Simulation summary

We ran r²SCAN+rVV10 with HSE06 band edges on the Al(111)/GaPO₄(10-12) interface, lattice match 2 (remark: this method failed a lab check: a barrier's change between two metals on one substrate) and found that its φBn is 2.37 eV and its φBp is 4.34 eV. When orthorhombic W₂Co₅Rh intermetallic [Amm2, No. 38] is calculated with r2SCAN, the average volume per atom is 12.0 Å³ per atom.